DFT results

1. NbSi (P2<sub>1</sub>3): PBEsol+DMFT electronic heat capacity coefficient 2.670 mJ/(mol K²)
2. Mg<sub>3</sub>NTe<sub>2</sub> (P4/nmm): PET-MAD, harmonic, on a structure that the potential relaxed and DFT didn't ω<sub>upper</sub>/ω<sub>lower</sub> of the lowest phonon gap (MLIP, 1 if none) 1.08, zero-point energy from a machine-learned potential 40.1 meV per atom, vibrational entropy at 298 K from a machine-learning potential 196.2 J/(mol K)
3. V<sub>3</sub>(P<sub>2</sub>O<sub>7</sub>)<sub>2</sub> (P2<sub>1</sub>/c): r2SCAN+U energy above hull (E<sub>hull</sub>) 27 meV per atom, density of states at the Fermi energy 0.48 per eV per atom, band value of the electronic specific heat coefficient 23.9 mJ/(mol K²), crystal density 3.35 g cm⁻³
4. MoPt<sub>2</sub>Al (P4/mmm): PBEsol+DMFT electronic heat capacity coefficient 8.080 mJ/(mol K²)
5. a-Fe-B-Co (25 at.% B and 20 at.% Co, balance Fe): DFT (r2SCAN) (remark: a learned potential made the glass) vibrational entropy at 300 K 2.87 k_B per atom, zero point energy E<sub>ZP</sub> 52.4 meV per atom
6. CoPtBe<sub>2</sub> (Fm-3m): DFT (r2SCAN) energy above hull (E<sub>hull</sub>) 0.0 meV per atom, E<sub>coh</sub> 5.06 eV/atom, density of states at the Fermi energy 0.22 per eV per atom, band value of the electronic specific heat coefficient 2.08 mJ/(mol K²), crystal density 11.23 g cm⁻³, energy of formation including the spin-orbit interaction -0.555 eV/atom
7. DyPdIn (P-62m): DFT (r2SCAN) energy above hull (E<sub>hull</sub>) 0.0 meV per atom, density of states at the Fermi energy 0.79 per eV per atom, band value of the electronic specific heat coefficient 5.58 mJ/(mol K²), crystal density 9.85 g cm⁻³
8. HfCuBi (I4/mmm): r2SCAN+rVV10 energy above hull (E<sub>hull</sub>) 106 meV per atom, E<sub>coh</sub> 4.57 eV/atom, density of states at the Fermi energy 0.41 per eV per atom, band value of the electronic specific heat coefficient 2.91 mJ/(mol K²), crystal density 11.25 g cm⁻³, energy of formation including the spin-orbit interaction -0.093 eV/atom